We ran r²SCAN on YMnFeSi2 [I-4m2] (remark: doubtful) and found that its volume of the unit cell (10 atoms) is 154.4 Å³.
When orthorhombic CuCoPtNi [Pmmm, #47] is calculated with LDA, the volume of the unit cell is 46.25 Å³ and the number of formula units Z is 1.
We ran SevenNet-0 (machine-learned potential) on InGaPAs [P3m1] and found that its volume of the unit cell is 99.73 Å³ and its number of formula units Z is 1.
When tetragonal PtCu₂In [P4/mmm, #123] is calculated with MACE-MPA-0 (machine-learned potential), the volume of the unit cell is 60.42 Å³, the number of atoms in the cell is 4 and the volume per atom is 15.10 Å³.
When trigonal Zr₂SSeTe₂ [P3m1, #156] is calculated with rev-vdW-DF2, the volume of the unit cell is 161.5 Å³, the number of formula units Z is 1 and the volume per atom is 26.92 Å³.
We ran r²SCAN on monoclinic MnPO₄ [C2/c, #15] and found that its volume of the unit cell (Z = 4) is 263.8 Å³.
We ran MACE-MPA-0 (machine-learned potential) on cubic CuNiRh₄S₈ [F4̄3m, #216] and found that its volume of the unit cell is 939.0 Å³, its number of formula units Z is 4 and its volume per atom is 16.77 Å³.
When trigonal SrScAg₂Ga₂ [P3̄m1, #164] is calculated with SevenNet-l3i5 (machine-learned potential), the volume of the unit cell is 136.5 Å³, the number of formula units Z is 1 and the volume per atom is 22.75 Å³.
When cubic LiTiPdGa [F4̄3m, #216] is calculated with LDA, the volume of the unit cell (16 atoms) is 215.9 Å³.
When Bi2Sb2SeTe5 [C2/m] is calculated with PBE+D3(BJ), the volume of the unit cell is 634.7 Å³ and the number of formula units Z is 2.
When trigonal NaMg₂PBr₂ [P3̄m1, #164] is calculated with r2SCAN+rVV10, the volume of the unit cell (6 atoms) is 150.9 Å³ and the volume per atom is 25.15 Å³.
We ran SevenNet-0 (machine-learned potential) on monoclinic RuTaO₄ [P2₁/c, #14] and found that its volume of the unit cell (12 atoms) is 126.2 Å³.
When trigonal MgCaNi₂P₂ [P3̄m1, #164] is calculated with r2SCAN+rVV10, the volume of the unit cell is 90.41 Å³ and the number of formula units Z is 1.
We ran r²SCAN on tetragonal Ta₄₁Si₂₃ [P422, #89] and found that its volume of the unit cell (Z = 1) is 1020 Å³.
We ran PET-OMat-S (machine-learned potential) on tetragonal CdBe₄Se₅ [I4̄m2, #119] and found that its volume of the unit cell is 389.5 Å³ and its number of atoms in the cell is 20.
When monoclinic YSnBr₅ [P2₁/m, #11] is calculated with r2SCAN+rVV10, the volume of the unit cell (Z = 2) is 436.8 Å³.
When orthorhombic Cs₂SnTe₄ [Pnma, #62] is calculated with PBEsol, the volume of the unit cell is 1118 Å³ and the number of formula units Z is 4.
We ran r²SCAN on trigonal ThZrN₂Se [P3m1, #156] and found that its volume of the unit cell (Z = 1) is 89.40 Å³ and its volume per atom is 17.88 Å³.
When rhombohedral Sb₂InGaS₆ [R3, #146] is calculated with r²SCAN, the volume of the unit cell (hexagonal axes) is 718.2 Å³ and the number of formula units Z is 3.
We ran SCAN on cubic RuCuTi₂ [Fm3̄m, #225] and found that its volume of the unit cell (Z = 4) is 226.6 Å³.
We ran r²SCAN on trigonal Ti₂NbAlC₂ [P3m1, #156] and found that its volume of the unit cell (Z = 2) is 155.4 Å³ and its volume per atom is 12.95 Å³.
We ran PBE on α-ZrSi [Pnma] and found that its volume of the unit cell (8 atoms) is 142.0 Å³.
When hexagonal MgSnN₂ [P6̄m2, #187] is calculated with PET-OMat-S (machine-learned potential), the volume of the unit cell (Z = 1) is 53.31 Å³.
When Ta4NiP [P4/mcc] is calculated with r²SCAN, the volume of the unit cell is 184.9 Å³, the number of atoms in the cell is 12 and the volume per atom is 15.41 Å³.